* Au2Zn2In in P4/mbm, tetragonal: r2SCAN principal EFG component Vzz at the Zn site 2.65 ×10²¹ V/m², EFG asymmetry parameter η at the Zn site 0.57, modulus of the zinc nuclear quadrupole coupling e²Qq/h 7.81 MHz, highest pure quadrupole resonance frequency of zinc 2.22 MHz, principal EFG component Vzz at the In site -4.01 ×10²¹ V/m², EFG asymmetry parameter η at the In site 0.00
* Sr2Au4InAl3 in P-4m2, tetragonal: r2SCAN imaginary part of the dielectric constant due to interband transitions at 3 eV 5.1, imaginary part of the dielectric constant due to interband transitions at 5 eV 5.3
* Ca3Cu2Au9 in Immm: r2SCAN orbital-resolved DOS at EF for Ca 3d (eV⁻¹ per Ca atom) 0.19, orbital-resolved DOS at EF for Cu 3d (eV⁻¹ per Cu atom) 0.074, orbital-resolved DOS at EF for Au 5d (eV⁻¹ per Au atom) 0.048
* TiPdPt6 in P4/mmm: r2SCAN real part ε1 of the complex permittivity for 633 nm light -15, ε″(633 nm) 47
* gittinsite (CaZrSi2O7), antisite Ca on the Zr sublattice: r2SCAN with HSE06 band edges full width at half maximum of the emission band at room temperature for electron capture at charge -1 0.80 eV
* Y2MnTe4 in Fd-3m, cubic: r2SCAN+rVV10 band center ε_5p − E_VBM of occupied Te states -2.00 eV
* Pt5GeP(103) in P4/mmm, tetragonal: r2SCAN (remark: perhaps lowered by a distortion) surface energy 0.8 J/m^2
* cubic PtSn2(111)/tetragonal TiAl(110): r2SCAN+rVV10 work of separation W_sep 1.80 J/m^2, shortest nearest-neighbor distance across the interface 2.60 Å, CPD 0.168 eV
* NiPt5 in P-62m: r2SCAN + SOC net spin magnetization 0.39 T
* CsCaNpBr6 in P-31c, trigonal: r2SCAN+U energy above the convex hull 25 meV/atom, ρ 3.74 g/cm³
* MnNpO4(OH)2 in P-1, triclinic: r2SCAN shifted to the HSE06 gap calculated absorption threshold measured from the band-gap energy 0.13 eV, direct absorption onset at α = 10 μm⁻¹ 2.70 eV, linear absorption coefficient (direct transitions, 589 nm) 0.00 per μm, ideal solar cell efficiency η (thickness L = 0.5 μm, direct absorption) 16.5 %
* Li2CaSnS4 in I-42m, tetragonal: r2SCAN electron band mass 0.80 m_e